TmFe2Ge2 (space group I4/mmm) by r2SCAN => free-carrier plasma frequency 3.97 eV, root-mean-square Fermi velocity 5.70 ×10⁵ m/s, ρ·λ 19.8 ×10⁻¹⁶ Ω m², lowest Drude plasma frequency 3.74 eV, highest plasma frequency ωp in any direction 4.38 eV, electrical resistivity times electron mean free path (ρ·λ) for transport along the best axis 18.5 ×10⁻¹⁶ Ω m²